TlSc15Ta16O64 (C2)
functional: r²SCAN
cell volume V: 2248 Å³
number of formula units Z: 2

Sr-Cu-Zn compound Sr2Cu2Zn (C2/m)
functional: BEEF-vdW
cell volume V (10 atoms): 257.4 Å³

GeSi4C5 (R3m)
functional: PET-OMat-S (machine-learned potential)
unit cell volume (hexagonal axes): 324.4 Å³
number of formula units Z: 3
volume per atom: 10.81 Å³

hafnium molybdenum germanide HfMoGe2 (R-3m)
functional: r²SCAN
unit cell volume (hexagonal axes): 217.6 Å³
number of atoms in the cell: 12
volume per atom: 18.13 Å³

La-Pt-Zn-Al compound LaPt4ZnAl2 (R-3m)
functional: r²SCAN
volume of the unit cell (hexagonal axes, Z = 3): 423.1 Å³
volume per atom: 17.63 Å³

PbNbCSn (R3m)
functional: rVV10
unit cell volume (hexagonal axes, 12 atoms): 283.3 Å³

La-Y-Cu-Zn compound LaYCuZn (F-43m)
functional: AM05
cell volume (Z = 4): 358.3 Å³

lanthanum gold zinc arsenide LaAuZnAs2 (P3m1)
functional: DFT-LDA
unit cell volume: 107.5 Å³
number of formula units Z: 1